crystal; space group; theory; result
tetragonal AgZn6Al; P4/mmm, #123; r2SCAN; "Ag-4d N(EF) per eV per Ag atom 0.046; Zn-3d N(EF) per eV per Zn atom 0.010; Al-3p N(EF) per eV per Al atom 0.39"
orthorhombic SrC8; Fddd, #70; r2SCAN; "Sr-4d N(EF) per eV per Sr atom 0.31; C-2p N(EF) per eV per C atom 0.15"